Computed values

crystal & symmetry & case & functional & result \\
\hline
Cu$_{2}$MgZrS$_{4}$ & I-4, tetragonal & - & r2SCAN & bulk modulus B 73 GPa \\
Ca$_{2}$Mg$_{3}$Au$_{9}$ & C222, orthorhombic & - & r2SCAN & PDOS(E$_{F}$) of calcium 3d orbitals per eV per atom of Ca 0.25; PDOS(E$_{F}$) of gold 5d orbitals per eV per atom of Au 0.045 \\
CuPt-ordered GaAlAs$_{2}$ & - & As-on-Ga antisite, in the growth environment that most promotes this defect & r2SCAN with HSE06 band edges & ΔH$_{f}$ (E$_{F}$ = E$_{VBM}$ + E$_{g}$/2) 1.60 eV \\
HfRh$_{3}$B & Pm-3m, cubic & - & r2SCAN & wavelength of the reflectance dip 600 nm; reflectance at the dip 42 % \\
MgAg$_{6}$Ga$_{5}$ & C2/m, monoclinic & - & r2SCAN & resistivity–mean free path product along the worst axis 13.8 ×10⁻¹⁶ Ω m² \\
CoFeAs & F-43m, cubic & - & WC & net magnetic moment μ 0.4 μB per atom \\
TeO$_{2}$ & C2, monoclinic & - & r2SCAN & maximum thickness-shear electromechanical coupling coefficient k² 69.6 %; largest effective e$_{31}$ of a substrate-clamped film 1.99 C/m²; maximum piezoelectric energy-harvesting figure of merit (FOM) 20.9 GPa \\
Mg$_{5}$MnSe$_{6}$ & C2/m, monoclinic & - & r2SCAN & Se a-axis RMS displacement at 298 K 0.088 Å; rms vibrational amplitude of Se in the b direction at 298 K 0.087 Å; Se c-axis RMS displacement at 298 K 0.088 Å \\
La$_{2}$ZnSnO$_{6}$ & P2$_{1}$/c, monoclinic & - & HSE06 & computed minimum direct band gap 4.74 eV; ρ 7.07 g/cm³; signed distance to the hull of all other phases (positive above) 35 meV atom⁻¹ \\
SrLaAuSi$_{3}$ & Fmmm, orthorhombic & - & r2SCAN & unsigned quadrupole coupling constant (QCC) of La 4.13 MHz; highest nuclear quadrupole resonance frequency of lanthanum 0.884 MHz \\
TiPtGa$_{2}$ & Cmcm, orthorhombic & - & r2SCAN & Fermi-level density of states g(E$_{F}$) in the presence of SOC 0.40 per eV per atom \\
BaP$_{2}$ & C2/m, monoclinic & - & r2SCAN+rVV10 & shortest P–P bond length 2.09 Å; Ba–P nearest-neighbor distance 3.16 Å \\
YCrIrO$_{6}$ & P-31c, trigonal & - & r2SCAN+U & basal-plane hole effective mass 3.3 m_0; hole effective mass along the c axis 3.3 m_0 \\
Li2CuP2O7 & C2/c & - & r2SCAN & single-crystal elastic constant C44 44.7 GPa; single-crystal elastic constant C55 22.4 GPa; single-crystal elastic constant C66 28.9 GPa; single-crystal elastic constant C15 23.4 GPa; single-crystal elastic constant C25 19.2 GPa; single-crystal elastic constant C35 11.9 GPa \\
SrMgCu$_{2}$Si$_{2}$ & P-3m1, trigonal & - & PET-OMat-S (machine-learned potential) & modulus of rigidity (Hill average) 44.23 GPa; Hill-averaged Young's modulus 109.2 GPa; elastic tensor component C$_{11}$ 155.9 GPa; elastic tensor component C$_{12}$ 41.79 GPa; elastic tensor component C$_{13}$ 31.88 GPa; elastic tensor component C$_{33}$ 107.2 GPa \\
Nb$_{7}$Zn$_{6}$ & R-3m, rhombohedral & - & r2SCAN & average energy of a set of vacancies 1.63 eV \\